[DFT (r2SCAN)] Bi2O3 (Ia-3): density = 9.02 g/cm³, cohesive energy = 3.79 eV/atom; vs experiment: Bi2O3 (P21/c): cohesive energy 3.5977 eV per atom (298 K, standard enthalpy of atomisation); Bi2O3 (α (bismite), P21/c): density 9.371 g/cm³ (298 K, X-ray density)
[DFT (r2SCAN)] cubic Cs4SrHg3F12 (Im-3m, no. 229): mean Bader charge (Cs) = 0.92 e, mean Bader charge (Sr) = 1.69 e, mean Bader charge (Hg) = 1.31 e, mean Bader charge (F) = -0.78 e
[r2SCAN+rVV10] triclinic C11H9FN2O2 (P-1, no. 2): volume = 9.3 Å³/atom
[BEEF-vdW] rhombohedral PuAl3 (R-3m, no. 166), under uniaxial strain of +3.6% in the [11-20] direction (remark: not the ground state): net moment = 1.37 μB/atom
[DFT (r2SCAN)] FeB-type HfB (Pnma) (remark: metallic, and in good metals electrons carry most of the heat): bulk over shear modulus = 1.17, longitudinal sound speed = 5.98 km/s, transverse sound speed = 3.78 km/s, mean sound speed = 4.16 km/s, Debye temperature = 528 K, minimum lattice thermal conductivity = 1.4 W/(m K)
[DFT (r2SCAN)] orthorhombic FeCo7 (Immm, no. 71): interband ε2 (0.5 eV) = 48, interband ε2 (0.75 eV) = 24, interband ε2 (1 eV) = 16, interband ε2 (1.25 eV) = 8.5, interband ε2 (1.5 eV) = 5.9, interband ε2 (2 eV) = 11
[hybrid DFT (HSE06)] La0.2Al0.2O0.6 glass, point defect As_Al, arithmetic mean over sites (remark: this method failed its lab check; a learned potential made the glass): transition level above valence band (+2/+1) = 3.10 eV, transition level below conduction band (+2/+1) = 2.17 eV, transition level above valence band (+1/0) = 1.47 eV, transition level below conduction band (+1/0) = 3.79 eV, transition level above valence band (0/-1) = 4.27 eV, transition level below conduction band (0/-1) = 0.99 eV
[DFT (r2SCAN)] FeNi2Ge3 (Pnma): lead of parallel spins over the best other order = -65 meV per magnetic atom
[DFT (r2SCAN)] Si(001) with a Mg2Cu overlayer: interface energy = 0.70 J/m²
[r2SCAN+rVV10] Al2O3-ZnO-Na2O-SiO2 glass (29.5 mol% ZnO, 15.5 mol% SiO2 and 10.9 mol% Na2O, balance Al2O3) (remark: a learned potential made the glass): harmonic heat capacity (100 K) = 0.270 J/(g K), harmonic heat capacity (150 K) = 0.419 J/(g K), harmonic heat capacity (200 K) = 0.541 J/(g K), harmonic heat capacity (250 K) = 0.640 J/(g K), harmonic heat capacity (300 K) = 0.717 J/(g K), harmonic heat capacity (400 K) = 0.825 J/(g K)
[r2SCAN with spin–orbit coupling] hexagonal HoAuGe (P6_3mc, no. 186) (remark: The undoped crystal's own electrons and holes change the coefficient by 10 μV/K or more up to 10²⁰ per cm³ at 300 K, up to 10²⁰ at 600 K and up to 10²⁰ at 900 K, and the second set's often at heavier doping and lower temperature too. Those values, of which some even have their sign reversed, hang on the overlap, and on giving electrons and holes the same relaxation time. r2SCAN can close a real gap. In the DFT code and without spin-orbit coupling, HSE06 gives these bands no gap): undoped conductivity over relaxation time (a, 300 K) = 32 ×10¹⁸ per Ω m s, undoped conductivity over relaxation time (a, 600 K) = 38 ×10¹⁸ per Ω m s, undoped conductivity over relaxation time (a, 900 K) = 44 ×10¹⁸ per Ω m s, undoped conductivity over relaxation time (c, 300 K) = 12 ×10¹⁸ per Ω m s, undoped conductivity over relaxation time (c, 600 K) = 15 ×10¹⁸ per Ω m s, undoped conductivity over relaxation time (c, 900 K) = 20 ×10¹⁸ per Ω m s
[HISS] tetragonal ZnBeSi2N4 (I-4, no. 82): theoretical band gap by HISS = 5.54 eV, theoretical excess of the least direct gap over the band gap by HISS = 0.16 eV
[DD-PBE0] Rb2PtH4 (I4/mmm): theoretical band gap = 5.13 eV
[DFT (r2SCAN)] cubic Co3Pd (Pm-3m, no. 221): density = 9.79 g/cm³, cohesive energy = 4.52 eV/atom, states at Fermi level = 0.731 per eV per atom
[HSE06+D3] AgCu2AsS4 (I-4): volume = 18.9 Å³/atom
[r2SCAN+U] orthorhombic Ni3IrO5 (Pmn2_1, no. 31): energy of formation = -1.12 eV/atom
[DFT (r2SCAN)] LaSc2Cu9 (P63/mmc): wavelength (dip in reflectance) = 450 nm, reflectance (dip in reflectance) = 43 %
[DFT-PBEsol] trigonal PdAu2Cu9 (P-3m1, no. 164): energy of formation = -0.07 eV/atom
[MS2] tetragonal YTeBr (P4/nmm, no. 129), in the unit cell of YTeCl: theoretical smallest direct gap = 0.722 eV
[PET-MAD-S 1.6 (machine-learned potential)] monoclinic BaAsPN4 (Cc, no. 9): energy of formation = -0.57 eV/atom
[DFT (r2SCAN)] SrMgZnF6 (P-31c): highest mode slope = 7.1 cm-1/GPa, highest mode Gruneisen parameter = 0.99, least Gruneisen parameter of modes from 50 cm-1 = -3.6, bulk modulus = 73 GPa
[DFT-PBEsol] tetragonal Rh5Cd (P4/mmm, no. 123): density of states within about 0.4 eV of the Fermi level = 1.242 states/eV per atom, highest zone-centre vibration of the computed cell = 235.0 cm⁻¹
[r2SCAN+rVV10] triclinic TlUH2Br8 (P-1, no. 2): elastic constant (C24) = -0.8 GPa, elastic constant (C25) = 1.1 GPa, elastic constant (C26) = -4.2 GPa, elastic constant (C34) = -2.6 GPa, elastic constant (C35) = -2.8 GPa, elastic constant (C36) = 0.0 GPa
[DFT (r2SCAN)] cubic zinc telluride: theoretical band gap = 1.80 eV; vs experiment: band gap 2.26 eV (bulk)
[DFT (r2SCAN)] monoclinic Pd2Cu2Au3 (C2/m, no. 12): nearest neighbours (Pd–Cu) = 2.65 Å, nearest neighbours (Pd–Au) = 2.75 Å, nearest neighbours (Au–Au) = 2.76 Å
[PBEsol+DMFT] tetragonal VTiCN (P4/nmm, no. 129): largest lasting moment of a d shell in the paramagnet = 0.180 μB, largest instantaneous moment of a d shell = 1.743 μB, mass enhancement of the quasiparticles = 1.197
[DFT (r2SCAN)] orthorhombic Ca2Au2Hg3 (Cmmm, no. 65): interband ε2 (0.5 eV) = 69, interband ε2 (0.75 eV) = 42, interband ε2 (1 eV) = 41, interband ε2 (1.25 eV) = 27, interband ε2 (1.5 eV) = 27, interband ε2 (2 eV) = 17
[hybrid DFT (HSE06)] InAl2P3 (C2/m), at 1 GPa: theoretical smallest direct gap = 1.301 eV
[DFT (r2SCAN)] tetragonal Mn6Ge2N (P-4m2, no. 115): quadrupole coupling size (N) = 0.205 MHz, highest NQR line (N) = 0.154 MHz
[DFT (r2SCAN)] trigonal ZrAu3Zn2 (P-3m1, no. 164): reflectance (450 nm) = 53 %, reflectance (550 nm) = 58 %, reflectance (633 nm) = 58 %, reflectance (650 nm) = 59 %
[DFT (r2SCAN)] rhombohedral LiScSe2 (R-3m, no. 166): mean phonon frequency (Li) = 201 cm-1, mean phonon frequency (Sc) = 197 cm-1, mean phonon frequency (Se) = 137 cm-1
[DFT (r2SCAN)] rhombohedral SrAlF6 (R-3m, no. 166): nearest neighbours (Al–F) = 1.79 Å, nearest neighbours (Sr–F) = 2.59 Å